Calculated properties

CuCa<sub>2</sub>O<sub>3</sub> (Immm, No. 71) / vdW-DF-cx / min. optical phonon freq. at Γ (imag. as negative): 157.0 1/cm
CoSe (P-3m1, No. 164) / r²SCAN+rVV10 shifted to the HSE06 gap / theoretical E<sub>onset</sub> − E<sub>g</sub>: 0.06 eV / energy at which direct absorption first reaches 10 per micrometre: 2.16 eV / α<sub>dir</sub>(589 nm): 3.1 per μm / maximum theoretical PV efficiency for a 0.5-micrometer-thick absorber (direct absorption only): 21.4 %
TiZnBi<sub>2</sub>O<sub>6</sub> (Cm, No. 8), negative charge carriers (e⁻) / r²SCAN+SOC / peak thermoelectric power factor per relaxation time at room temperature: 5.5 ×10¹⁰ W/(m K² s) / peak thermoelectric power factor per relaxation time at 600 K: 15 ×10¹⁰ W/(m K² s) / peak thermoelectric power factor per relaxation time at 900 K: 24 ×10¹⁰ W/(m K² s)
La2RhPd3In2 (P3m1) / r2SCAN / mean Bader atomic volume of lanthanum: 21.8 Å^3 / mean Bader atomic volume of rhodium: 22.5 Å^3 / mean Bader atomic volume of palladium: 22.1 Å^3 / mean Bader atomic volume of indium: 21.1 Å^3
NaFe(SO<sub>4</sub>)F·2H<sub>2</sub>O (P2<sub>1</sub>/m, No. 11) / r²SCAN+U and HSE06 / optical dielectric constant: 2.32 / lattice contribution to the permittivity ε<sub>latt</sub>: 5.23 / refractive index: 1.52 / birefringence Δn: 0.039 / sub-gap reflectivity R: 0.043 / electronic contribution to the polarizability: 10.2 Å³ per formula unit
Sr3BCNCl2 (Pnma), at 600 K / r2SCAN / κ<sub>L</sub> along a: 0.51 W/(m·K) / κ<sub>L</sub> along b: 1.4 W/(m·K) / lattice thermal conductivity along the c axis: 0.77 W/(m·K)
Li4CuCl5 (R3m) / r2SCAN / E<sub>f</sub>: -1.76 eV/atom
V<sub>2</sub>NpLi<sub>3</sub>S<sub>6</sub> (C2/m, No. 12), 237Np Mössbauer spectroscopy / r2SCAN / isomeric shift of Np referred to NpAl<sub>2</sub>: -3 mm/s
1T-IrTe<sub>2</sub> / r²SCAN+D4 / exfoliation energy: 45.3 meV Å⁻² / non-dispersion part of the exfoliation energy: 26.89 meV Å⁻²
ScMnNiGe2 (I-4m2) / r2SCAN / E<sub>f</sub>: -0.52 eV/atom
amorphous Si27Se73 / r2SCAN (remark: a learned potential made the glass) / total dielectric constant (electronic + ionic): 6.041
SnPb2O4 (P1) / HSE06 (remark: doubtful: it includes the strain energy of another functional's geometry) / mixing energy relative to Sn<sub>3</sub>O<sub>4</sub> and Pb<sub>3</sub>O<sub>4</sub> in the P21/c structure: -58.13 meV atom⁻¹
BeCdSn2As4 (I-42m) / r²SCAN+rVV10 / E<sub>f</sub>: -0.21 eV/atom
VZnMg<sub>30</sub>O<sub>32</sub> (P4/mmm, No. 123) / r²SCAN+U / density of states effective mass for electrons: 0.25 m_0 / N<sub>c</sub> at room temperature: 3.2e+18 cm^-3 / ΔE to next CB (same spin): 1.33 eV / ΔE from CBM to opposite-spin CBM: 0.07 eV / m<sub>dh</sub>*: 21 m_0 / effective density of states in the valence band at room temperature: 2.4e+21 cm^-3
AlAs(001) covered by VB / r2SCAN / interface energy: 2.68 J/m2
AuAgCu2 (Pmmm) / PET-OMat-S (machine-learned potential) (remark: without LO-TO splitting) / highest phonon wavenumber at q = 0 (without LO–TO splitting): 192 1/cm